Calculated properties

rhombohedral TlSbF₆ (thallium hexafluoroantimonate) (No. 166), mobile holes (h⁺); HSE06 + spin-orbit coupling; thermopower at 300 K for a doping level of 1e+18 cm⁻³: 766 uV/K; thermopower at 300 K for a doping level of 1e+19 cm⁻³: 567 uV/K; thermopower at 300 K for a doping level of 1e+20 cm⁻³: 369 uV/K; thermopower at 300 K for a doping level of 1e+21 cm⁻³: 169 uV/K
YRhTe (F-43m); r2SCAN + spin-orbit coupling (remark: The undoped crystal's own electrons and holes change the coefficient by 10 μV/K or more up to 10¹⁹ per cm³ at 900 K, and the second set's often at heavier doping and lower temperature too. Those values hang on the gap, and on giving electrons and holes the same relaxation time. r2SCAN usually makes a gap too narrow. HSE06 gives these bands a gap of 0.79 eV); intrinsic electrical conductivity divided by the relaxation time at 300 K: 2.6e-05 ×10¹⁸ per Ω m s; intrinsic electrical conductivity divided by the relaxation time at 600 K: 0.015 ×10¹⁸ per Ω m s; intrinsic electrical conductivity divided by the relaxation time at 900 K: 0.20 ×10¹⁸ per Ω m s
trigonal RbNaHfBr₆ (No. 163); r2SCAN+rVV10; ab-plane hole mass: 19 m_e; hole eff. mass (c direction): 11 m_e
tetragonal Cs₃Pu₂O₇ (No. 139); r2SCAN; size of the spin moment per plutonium atom with spin-orbit interaction included: 2.23 μ_B
cubic MgRuNiAl (No. 216), (110) facet, 8.4 Å thin film; r2SCAN+rVV10; specific surface energy: 2.23 J m-2
La2Fe2Ge2C (C2/m); r2SCAN; stiffness coefficient c44: 61.2 GPa; stiffness coefficient c55: 38.9 GPa; stiffness coefficient c66: 52.2 GPa; stiffness coefficient c15: -2.3 GPa; stiffness coefficient c25: 2.8 GPa; stiffness coefficient c35: -27.7 GPa
cubic Pr₃Rh₄Pb₁₃ (No. 223); r2SCAN; DOS(E_F) (with SOC): 0.37 per eV per atom
RaCuSi2O6 (I4/mmm); r2SCAN shifted to the HSE06 gap; index of refraction at 589 nm for light polarized perpendicular to the c-axis: 1.71; index of refraction for c-polarized light (589 nm): 1.66